Simulation summary

crystal; symmetry; functional; result
D022 ZrAl3; I4/mmm; DFT-r2SCAN; "mean Bader basin volume (Zr) 16.5 Å³; mean Bader basin volume (Al) 17.8 Å³"
NaTlGa₂Cl₈; No. 148; r²SCAN+rVV10; "mean Bader basin volume (Na) 9.3 Å³; mean Bader basin volume (Tl) 32.3 Å³; mean Bader basin volume (Ga) 10.8 Å³; mean Bader basin volume (Cl) 31.1 Å³"
NaScCl₄; No. 60; r²SCAN+rVV10; "mean Bader basin volume (Na) 9.2 Å³; mean Bader basin volume (Sc) 9.6 Å³; mean Bader basin volume (Cl) 32.2 Å³"
C₂₁H₃₄O₄SSi; No. 1; r²SCAN+rVV10; "mean Bader basin volume (H) 6.7 Å³; mean Bader basin volume (Si) 4.1 Å³; mean Bader basin volume (C) 10.0 Å³; mean Bader basin volume (O) 16.4 Å³; mean Bader basin volume (S) 7.0 Å³"
Mn₃Ta₂S₈; No. 55; DFT-r2SCAN; "mean Bader basin volume (Mn) 11.2 Å³; mean Bader basin volume (Ta) 12.4 Å³; mean Bader basin volume (S) 25.4 Å³"
Cs₂La₂Ti₃O₁₀; No. 42; DFT-r2SCAN; "mean Bader basin volume (Cs) 31.8 Å³; mean Bader basin volume (La) 17.6 Å³; mean Bader basin volume (Ti) 6.8 Å³; mean Bader basin volume (O) 12.9 Å³"
Rh5Pt12Ag; C2/m; DFT-r2SCAN; "mean Bader basin volume (Rh) 13.6 Å³; mean Bader basin volume (Pt) 15.8 Å³; mean Bader basin volume (Ag) 13.4 Å³"
Ca₂Ni₃PtSn₄; No. 115; DFT-r2SCAN; "mean Bader basin volume (Ca) 14.4 Å³; mean Bader basin volume (Ni) 17.8 Å³; mean Bader basin volume (Pt) 25.7 Å³; mean Bader basin volume (Sn) 23.7 Å³"
C₆H₄AgN₅; No. 2; r²SCAN+rVV10; "mean Bader basin volume (Ag) 22.0 Å³; mean Bader basin volume (C) 9.2 Å³; mean Bader basin volume (N) 12.5 Å³; mean Bader basin volume (H) 6.3 Å³"
CaPd₃O₄; No. 223; DFT-r2SCAN; "mean Bader basin volume (Ca) 11.0 Å³; mean Bader basin volume (Pd) 14.5 Å³; mean Bader basin volume (O) 10.3 Å³"
C14H16N2O; P-1; r²SCAN+rVV10; "mean Bader basin volume (C) 9.6 Å³; mean Bader basin volume (H) 6.1 Å³; mean Bader basin volume (O) 18.2 Å³; mean Bader basin volume (N) 14.7 Å³"
CaPt₂Al₄; No. 62; DFT-r2SCAN; "mean Bader basin volume (Ca) 12.7 Å³; mean Bader basin volume (Pt) 36.0 Å³; mean Bader basin volume (Al) 9.4 Å³"
CaCuSi; No. 194; DFT-r2SCAN; "mean Bader basin volume (Ca) 14.1 Å³; mean Bader basin volume (Cu) 20.2 Å³; mean Bader basin volume (Si) 26.0 Å³"
BaCaCuGeSi₂; No. 69; DFT-r2SCAN; "mean Bader basin volume (Ba) 26.1 Å³; mean Bader basin volume (Ca) 15.4 Å³; mean Bader basin volume (Cu) 20.1 Å³; mean Bader basin volume (Ge) 27.7 Å³; mean Bader basin volume (Si) 25.4 Å³"
TbCo4B; P6/mmm; DFT-r2SCAN; "mean Bader basin volume (Tb) 15.2 Å³; mean Bader basin volume (Co) 12.6 Å³; mean Bader basin volume (B) 8.3 Å³"
InTi4S8; R-3m; DFT-r2SCAN; "mean Bader basin volume (In) 21.4 Å³; mean Bader basin volume (Ti) 8.9 Å³; mean Bader basin volume (S) 27.2 Å³"
Sr4Rh3O10; I4/mmm; DFT-r2SCAN; "mean Bader basin volume (Sr) 16.0 Å³; mean Bader basin volume (Rh) 10.2 Å³; mean Bader basin volume (O) 12.3 Å³"
NH4MnPO4·H2O; Pnma; r²SCAN+U+rVV10; "mean Bader basin volume (N) 16.6 Å³; mean Bader basin volume (H) 2.3 Å³; mean Bader basin volume (Mn) 10.1 Å³; mean Bader basin volume (P) 2.8 Å³; mean Bader basin volume (O) 15.6 Å³"
La₃SbS₅Cl₂; No. 9; r²SCAN+rVV10; "mean Bader basin volume (La) 20.6 Å³; mean Bader basin volume (Sb) 21.1 Å³; mean Bader basin volume (S) 27.4 Å³; mean Bader basin volume (Cl) 29.2 Å³"
KNa₂TlCl₄; No. 10; r²SCAN+rVV10; "mean Bader basin volume (K) 20.7 Å³; mean Bader basin volume (Na) 9.4 Å³; mean Bader basin volume (Tl) 30.9 Å³; mean Bader basin volume (Cl) 34.7 Å³"
TaNi₂Te₂Se; No. 11; r²SCAN+rVV10; "mean Bader basin volume (Ni) 12.5 Å³; mean Bader basin volume (Ta) 14.1 Å³; mean Bader basin volume (Te) 31.9 Å³; mean Bader basin volume (Se) 26.8 Å³"
Y2PdSn4; Amm2; DFT-r2SCAN; "mean Bader basin volume (Y) 17.7 Å³; mean Bader basin volume (Pd) 23.1 Å³; mean Bader basin volume (Sn) 29.1 Å³"
Sr₂NiMoO₆; No. 87; r²SCAN+U; "mean Bader basin volume (Sr) 15.6 Å³; mean Bader basin volume (Ni) 8.4 Å³; mean Bader basin volume (Mo) 8.1 Å³; mean Bader basin volume (O) 12.4 Å³"
Nb2Se2S; P21/m; DFT-r2SCAN; "mean Bader basin volume (Nb) 14.0 Å³; mean Bader basin volume (Se) 24.9 Å³; mean Bader basin volume (S) 21.7 Å³"